r2SCAN meta-GGA run on ErHfZnSi2 (space group P4/nmm, tetragonal) finished: unit cell volume (10 atoms) = 189.3 Å³
r2SCAN meta-GGA run on Sc5Mg4Zn2 (space group Pbam, orthorhombic) finished: unit cell volume = 476.3 Å³, number of atoms in the cell = 22